Computed values

Formula; Symmetry; Method; Result
AlGaN2 (aluminum gallium nitride); P3m1, #156; rev-vdW-DF2; cell volume (12 atoms) 126.6 Å³
RaCmCl5; C2/c, #15; r2SCAN+rVV10; "conventional cell volume 753.2 Å³; number of atoms in the cell 28"
Ba2LiAgP2 (barium lithium silver phosphide); C2/m, #12; PBEsol; unit cell volume (Z = 4) 595.5 Å³
antimony(III) phosphate; I4_1/amd, #141; r2SCAN; "cell volume V 300.7 Å³; number of formula units Z 4; volume per atom 12.53 Å³"